Computed values

When eskolaite (chromia) is calculated with r²SCAN+U, the unit cell volume (hexagonal axes) is 291.3 Å³, the number of atoms in the cell is 30 and the volume per atom is 9.710 Å³.

We ran rVV10 on ScLuTe3 [Cmc2_1] and found that its unit cell volume is 652.2 Å³, its number of formula units Z is 4 and its volume per atom is 32.61 Å³.